First-principles data

- Zr3O (zirconium oxide) (space group R-3m), (01-12) surface plane: DFT-r2SCAN surface energy 1.80 J/m²
- Ba5LaS6 (barium lanthanum sulfide) (space group C2/m), (1 3 1) surface plane, S-terminated, with Ba5LaS4 beneath: r2SCAN+rVV10 surface energy 0.52 J/m²
- Hf-Ti-Bi compound HfTiBi (space group Pnma), (1 0 0) surface plane, 10.9 Å film: DFT-PBEsol surface energy 1.81 J/m²
- CaCu4As3 (calcium copper arsenide) (space group P4/mmm), (1 0 2) surface plane: DFT-r2SCAN surface energy 0.40 J/m²
- BaRu2Ge2 (barium ruthenium germanide) (space group Fddd), (0 1 0) surface plane, 7.9 Å film: DFT-PBEsol surface energy 1.61 J/m²
- Mg-Zn compound Mg4Zn3 (space group P63/m), (0001) surface plane, 9.2 Å film: PBEsol+D3(BJ) (remark: doubtful: it includes the strain energy of another functional's geometry) surface energy 1.08 J/m²
- Mn-Co compound MnCo3 (space group P63/mmc), (11-20) surface plane: DFT-r2SCAN (remark: perhaps lowered by a distortion) surface energy 1.27 J/m²
- delta-MoN (space group P63mc), (30-31) surface: DFT-r2SCAN surface energy 2.48 J/m²
- ordered MgGa1.75Al0.25SnN4 (space group I-4), (1 1 4) surface plane: DFT-r2SCAN surface energy 1.92 J/m²
- α-Ga4GeO8, (0 1 0) surface plane, Ga4GeO8-terminated, with Ga4GeO8 beneath: DFT-r2SCAN surface energy 1.67 J/m²
- GeSiBr (space group P63/mmc), (0001) surface plane: DFT-r2SCAN surface energy 0.03 J/m²
- BeZnGe2As4 (space group I-4), (1 0 3) surface plane: DFT-r2SCAN (remark: may be polar) surface energy 0.89 J/m²
- Sr2Bi4Ti5O18 (space group Aea2), (010) surface: DFT-r2SCAN surface energy 0.83 J/m²
- PtRuP8F24 (space group R3m), (12-32) surface plane: r2SCAN+rVV10 surface energy 0.10 J/m²
- TiVC2 (titanium vanadium carbide) (space group R-3m), (10-14) surface plane: DFT-r2SCAN surface energy 1.52 J/m²
- CuMg2GaS4 (space group I-42m), (101) surface: DFT-r2SCAN surface energy 0.67 J/m²
- La-Pd-Al compound LaPd2Al2 (space group P4/nmm), (1 1 1) surface plane: DFT-r2SCAN surface energy 1.30 J/m²
- ordered Cd0.8Zn0.2S0.8Se0.2 (space group Imm2), (0 1 0) surface plane, 4.1 Å film: DFT-r2SCAN surface energy 0.37 J/m²
- Zr6AlTe2 (zirconium aluminum telluride) (space group P-62m), (11-21) surface plane: DFT-r2SCAN surface energy 1.42 J/m²
- Ba6Sr4V6O25 (barium strontium vanadium oxide) (space group P3), (0001) surface plane: DFT-r2SCAN (remark: may be polar) surface energy 0.63 J/m²
- NbWB3 (space group Cmcm), (110) surface, ending in Nb over W: DFT-r2SCAN surface energy 3.40 J/m²
- Ba3Ir(CN)3 (space group P63/m), (11-20) surface, ending in N (out of BaN) over Ba, N, C, Ba (out of BaN) and BaCN: DFT-r2SCAN surface energy 0.53 J/m²
- Cr-Cu compound CrCu8 (space group I4/mmm), (0 0 1) surface plane, 3.6 Å film: DFT-r2SCAN surface energy 1.70 J/m²
- SrGa2Te2Se2 (space group Cccm), (0 0 1) surface plane: DFT-r2SCAN surface energy 0.34 J/m²